Within RPBE, tetragonal Sr$_2$TiSnO$_6$ [P4/m, #83] is found to have an effective mass of electrons of 0.45 m₀. α-GeTe [R3m] (+3% biaxial strain in the (11-20) plane, other dimensions held) was studied in CHGNet 0.3.0 (machine-learned potential), where its strain-induced change in total energy equals 10.77 meV/atom and its average in-plane stress (tensile positive) equals 1.932 GPa. cubic HfIr$_3$B [Pm-3m, #221] was studied in DFT-PBE, where its average volume per atom equals 14.4 Å³/atom. Within DFT-r2SCAN, rhombohedral ordered PbS$_{0.5}$Se$_{0.5}$(11-20) [R-3m, #166] (4.2 Å film) is found to have a surface EA of 3.03 eV. cubic Li$_7$Pt$_4$Bi$_4$ [P-43m, #215] was studied in r2SCAN+rVV10, where its integrated solar absorptance A$_{sol}$ of an optically flat surface equals 39 % and its intermediate principal plasma energy normalized to the largest equals 1. As measured, PbS (Fm-3m) has a band gap of 0.41 eV (bulk). galena (lead sulfide) was studied in HSE06@PBE, where its theoretical band gap equals 0.62 eV. Within r2SCAN+rVV10, Tl3Ag2SbTe4 [C2/m] is found to have a crystallographic density D$_x$ of 7.94 g/cc, an E$_{hull}$ (compound itself excluded from the hull) of 21 meV/atom and an atomisation energy per atom of 2.84 eV/atom. Within DFT-PBEsol, orthorhombic iron diselenide (remark: without LO-TO splitting) is found to have a top zone-centre optical mode of 327 cm⁻¹. triclinic C$_4$Cl$_4$ [P-1, #2] was studied in r2SCAN+rVV10, where its lattice energy equals 74.6 kJ mol⁻¹. Within r2SCAN+rVV10, tetragonal CsSr$_2$Cl$_5$ [I-4m2, #119] is found to have an occupied Cs p-band center of -5.88 eV and an offset of the lower chlorine p-band edge above the upper cesium p-band edge of 3.24 eV. rhombohedral TlLaO$_2$ [R-3m, #166] was studied in DFT-HSE06, where its theoretical minimum vertical gap between the valence and conduction bands equals 2.76 eV, its theoretical E$_{gap}$ with SO coupling equals 2.63 eV, its crystallographic density D$_x$ equals 8.04 g/cc and its E$_{hull}$ (compound itself excluded from the hull) equals 129 meV/atom. Within DFT-r2SCAN, rhombohedral K$_3$FeTe$_2$O$_9$ [R-3m, #166] is found to have an average volume per atom of 13.3 Å³/atom. Within DFT-HSE06, rhombohedral TlBiGe$_3$Te$_5$ [R3m, #160] is found to have a theoretical band gap of 0.19 eV. Within DFT-r2SCAN, monoclinic SrCu$_2$ZnOSe$_2$ [C2, #5] (no spin) is found to have a ΔH$_f$ of -1.14 eV/atom. Within DFT-r2SCAN, tetragonal Ag$_5$Hg$_2$Cl$_9$ [I4/mmm, #139] is found to have a crystallographic density D$_x$ of 5.36 g/cc, an E$_{hull}$ (compound itself excluded from the hull) of 93 meV/atom and an atomisation energy per atom of 2.27 eV/atom. monoclinic CaGeCl$_4$ [C2/m, #12] was studied in DFT-HSE06, where its theoretical band gap equals 3.90 eV. Experimentally, PbMoO4 (I41/a) has a density of 6.816 g/cm³ (scheelite, 298 K, X-ray diffraction). Within DFT-r2SCAN, wulfenite (PbMoO4) [I41/a] is found to have a crystallographic density D$_x$ of 6.78 g/cc, an E$_{hull}$ (compound itself excluded from the hull) of -88 meV/atom and an atomisation energy per atom of 5.26 eV/atom. fluorite-type AuGa$_2$ (+1.5% biaxial strain in the (001) plane) was studied in DFT-PBEsol, where its in-plane ρλ product equals 9.805 10⁻¹⁶ Ω m², its bulk resistivity × MFP, c direction equals 10.99 10⁻¹⁶ Ω m² and its average in-plane stress (tensile positive) equals 1.338 GPa. Within DFT-PBEsol, HfZrS4 [P4/nbm] is found to have a min. optical phonon freq. at Γ (imag. as negative) of -56.92 cm⁻¹. hexagonal CsCuTe [P6$_3$/mmc, #194] was studied in r2SCAN+rVV10, where its crystallographic density D$_x$ equals 5.47 g/cc, its E$_{hull}$ (compound itself excluded from the hull) equals 44 meV/atom and its atomisation energy per atom equals 3.16 eV/atom. Within PET-OMAD-S (machine-learned potential), hexagonal NaSnP [P6$_3$mc, #186] is found to have an average volume per atom of 25.0 Å³/atom. Within DFT-r2SCAN, Pd2CuZn [P4/mmm] is found to have a crystallographic density D$_x$ of 10.50 g/cc, an E$_{hull}$ (compound itself excluded from the hull) of 15 meV/atom and an electronic DOS g(E$_F$) of 0.18 per eV per atom. monoclinic Mg$_2$H(BH$_4$)$_3$ [C2, #5] was studied in DFT-r2SCAN, where its crystallographic density D$_x$ equals 0.58 g/cc, its E$_{hull}$ (compound itself excluded from the hull) equals 11 meV/atom and its atomisation energy per atom equals 3.15 eV/atom. zinc-blende aluminum phosphide [F-43m, #216] (-1% biaxial strain in the (001) plane) was studied in GFN1-xTB (tight binding), where its average volume per atom equals 21.3 Å³/atom.